First-principles data

## MgSc2CSb [P4/mmm, #123], neutral C interstitial, 30-atom cell
MS-PBEl results
mean density of states in a window of roughly ±0.4 eV centred on E_F: 0.350 states/eV per atom

## GaAs/Al0.3125Ga0.6875As0.8125P0.1875 heterostructure on a (110) GaAs substrate
HSE06 + spin-orbit coupling results
conduction band lineup (Al0.3125Ga0.6875As0.8125P0.1875 measured from GaAs): 0.287 eV
valence band lineup (GaAs measured from Al0.3125Ga0.6875As0.8125P0.1875): 0.245 eV
computed energy gap of GaAs: 1.304 eV
computed energy gap of Al0.3125Ga0.6875As0.8125P0.1875: 1.836 eV

## UPdSn [P63/mmc]
DFT (r2SCAN) results
electric field gradient V_zz at Pd: -2.91 ×10²¹ V/m²
η of the EFG at Pd: 0.08
magnitude of C_Q(Pd): 46.4 MHz
highest Pd NQR frequency: 13.9 MHz
electric field gradient V_zz at Sn: 4.79 ×10²¹ V/m²
η of the EFG at Sn: 0.15

## BaSr8Au4 [C2/m, #12]
DFT (r2SCAN) results
magnetic moment on the barium atom: 0.22 μ_B

## InSiO3 [P-31m, #162]
DFT (r2SCAN) results
elastic modulus c11: 294 GPa
elastic modulus c12: 97.6 GPa
elastic modulus c13: 62.9 GPa
elastic modulus c33: 197 GPa
elastic modulus c44: 26.6 GPa
elastic modulus c15: -12.5 GPa

## Nb3C [Cmcm, #63], on the lattice of V3C
DFT-PBEsol results
electron-phonon coupling parameter: 0.553
electron MFP at 300 K: 6.049 nm

## Hf2GeS4Se2 [Cm, #8], -0.5% uniaxial strain along [010]
HSE06+D3(BJ) results
lowest ω_opt(Γ) (< 0 if imaginary): 55.96 cm^-1

## BaV4O9(100) surface [P2/c, #13], half a plane of Ba termination above O
r2SCAN+U results
outward relaxation of surface Ba atoms relative to the slab center: -0.52 Å

## BaZnPF [P4/nmm], Ba vacancy
r2SCAN with HSE06 band edges results
acceptor ionization energy (−1/0): 0.05 eV
acceptor level (−1/0) below E_c: 1.18 eV
double acceptor level (−2/−1) above E_v: 0.19 eV
double acceptor level (−2/−1) below E_c: 1.04 eV

## Rb2TeSe4 [C2/m, #12], hole-type charge carriers
HSE06 + spin-orbit coupling results
Seebeck coefficient at 300 K and a carrier concentration of 1e+18 cm⁻³: 612 μV/K
Seebeck coefficient at 300 K and a carrier concentration of 1e+19 cm⁻³: 415 μV/K
Seebeck coefficient at 300 K and a carrier concentration of 1e+20 cm⁻³: 229 μV/K
Seebeck coefficient at 300 K and a carrier concentration of 1e+21 cm⁻³: 83 μV/K

## FeNiSe2 [Pnnm, #58]
r2SCAN+SOC results
remark: doubtful
net magnetic moment μ: 0.52 μB/atom

## Na2YInO4 [P2/m, #10]
DFT-PBEsol results
lowest ω_opt(Γ) (< 0 if imaginary): 106.1 cm^-1
mean electronic dielectric constant ε_∞: 3.836
mean long-wavelength refractive index: 1.958

## B2 TiCo [Pm-3m, #221]
DFT (r2SCAN) results
remark: without LO-TO splitting
highest Γ-point phonon frequency: 243 cm^-1

## TiFeO3 [R-3c, #167]
DFT (r2SCAN) results
remark: not the ground state
formation energy per atom: -2.27 eV per atom
expt.: TiFeO3 (ilmenite, R-3): formation enthalpy = -1231.9 kJ/mol, or -2.5537 eV/atom (298.15 K)

## LaTaO4(001) grown on Si3Ge(112) [diamond structure (110)], coincidence cell 2
r2SCAN+rVV10 with HSE06 band edges results
valence band lineup (LaTaO4 measured from Si3Ge): -3.18 eV
conduction band lineup (LaTaO4 measured from Si3Ge): 0.993 eV

## RbTlCaBr4 [I4mm, #107]
DFT (r2SCAN) results
band gap E_g neglecting spin-orbit coupling (r2SCAN): 4.45 eV

## C3H3N7O3 [P-1, #2], -0.8% biaxial strain in the (100) plane
CAM-B3LYP results
computed smallest direct gap: 7.494 eV

## FrRbCu2Te2 [Cm]
hybrid DFT (HSE06) results
computed smallest valence-to-conduction band separation at the same k-point: 1.30 eV
computed E_g (with SOC): 1.24 eV
computed lowest direct energy gap with spin–orbit effects: 1.24 eV

## alpha-uranium disilicide
DFT (r2SCAN) results
electric field gradient V_zz at Si: -2.59 ×10²¹ V/m²
η of the EFG at Si: 0.33

## HfPtSSe3 [P3m1, #156], at 1.5 GPa
DFT (LDA) results
mean density of states in a window of roughly ±0.2 eV centred on E_F: 0.121 states/eV per atom

## ordered Rb0.5Li1.5S [C2/m, #12]
DFT (r2SCAN) results
energy above the ground-state hull: 41 meV per atom
cohesive energy (E_coh): 3.31 eV per atom
mass per unit volume: 2.28 g/cm3

## La2Rh2Ga [Immm, #71]
DFT (r2SCAN) results
wavelength of the reflectance dip: 550 nm
R at the reflectance dip: 46 %

## HoIrSi3 [I4mm]
DFT (r2SCAN) results
formation energy per atom: -0.82 eV per atom

## NaSr3BiO6 [R-3c], at 300 K
DFT (r2SCAN) results
cubic force at classical thermal amplitudes (% of harmonic): 17
4ph percentage of the scattering rate of heat-carrying modes: 8
coherence contribution to lattice thermal conductivity in percent: 11

## Ti2Pd5Pt [Pbam]
DFT (r2SCAN) results
R(450 nm): 57 %
R(550 nm): 68 %
R(633 nm): 67 %
R(650 nm): 66 %

## La2Pt4Zn3In [P-4m2]
DFT (r2SCAN) results
CIELAB lightness L*: 76
a*: 6
yellowness (b*): 7
chroma in the CIE L*a*b* colour space: 9

## zinc blende cadmium sulfide [F-43m, #216], +0.75% shear strain between [110] and [001]
PET-OMAD-S (machine-learned potential) results
elastic strain energy: 0.112 meV per atom
τ_shear: 0.190 GPa

## hexagonal lanthanum oxysulfide, negative charge carriers (e⁻)
r2SCAN + spin-orbit coupling results
Seebeck coefficient at 900 K and a carrier concentration of 1e+18 cm⁻³: -777 μV/K
Seebeck coefficient at 900 K and a carrier concentration of 1e+19 cm⁻³: -579 μV/K
Seebeck coefficient at 900 K and a carrier concentration of 1e+20 cm⁻³: -382 μV/K
Seebeck coefficient at 900 K and a carrier concentration of 1e+21 cm⁻³: -196 μV/K

## P-3m1 SnS2(0001) on Pnma PbCl2(100)
r2SCAN+rVV10 results
interface separation energy: 0.154 J/m2
shortest distance across the interface: 3.31 Å
interfacial dipole: 0.0849 eV

## CaInAlS4 [Cmcm, #63], at 300 K
DFT (r2SCAN) results
median phonon MFP for thermal transport: 34 nm
median heat-carrier speed: 2.5 km s⁻¹
median relaxation time τ of the heat carriers: 14 ps

## HfCoNiSn [F-43m, #216]
DFT (r2SCAN) results
nearest-neighbour Co–Sn distance: 2.70 Å
nearest-neighbour Hf–Co distance: 2.70 Å
nearest-neighbour Hf–Ni distance: 2.70 Å

## Y7Pt2Se2 [Imm2, #44]
DFT (r2SCAN) results
density of states at the Fermi level with spin-orbit coupling: 0.70 per eV per atom